Calculated properties

DFT-r2SCAN run on AlPdY₂ in #123 finished: density of states at the Fermi level = 0.51 per eV per atom
DFT-r2SCAN run on Ti₃N₂ in #164 finished: density of states at the Fermi level = 0.67 per eV per atom
DFT-r2SCAN run on LaAgCd in P-6m2 finished: density of states at the Fermi level = 0.55 per eV per atom
DFT-r2SCAN run on antiperovskite AlNd₃C finished: density of states at the Fermi level = 0.35 per eV per atom
DFT-r2SCAN run on PdAg2Au in I4/mmm finished: density of states at the Fermi level = 0.28 per eV per atom
DFT-r2SCAN run on SnCeLi₂S₄ in #10 finished: density of states at the Fermi level = 0.76 per eV per atom
DFT-r2SCAN run on PdNi₂Y₈ in #12 finished: density of states at the Fermi level = 1.00 per eV per atom
DFT-r2SCAN run on MgV2Rh9 in P4/mmm finished: density of states at the Fermi level = 0.81 per eV per atom
DFT-r2SCAN run on SnZn₂Pd₄Mg in #123 finished: density of states at the Fermi level = 0.34 per eV per atom
DFT-r2SCAN run on NiCa in #62 finished: density of states at the Fermi level = 0.38 per eV per atom
DFT-r2SCAN run on Y6Ru5Pt in Immm finished: density of states at the Fermi level = 0.50 per eV per atom
DFT-r2SCAN run on Pd₃CaP in #41 finished: density of states at the Fermi level = 0.29 per eV per atom
DFT-r2SCAN run on Al₃Pt₇ in #12 finished: density of states at the Fermi level = 0.37 per eV per atom
DFT-r2SCAN run on BiMg₅ in #65 finished: density of states at the Fermi level = 0.39 per eV per atom
DFT-r2SCAN run on La₂SrSi₆ in #191 finished: density of states at the Fermi level = 0.60 per eV per atom
DFT-r2SCAN run on MgScB₄ in #191 finished: density of states at the Fermi level = 0.15 per eV per atom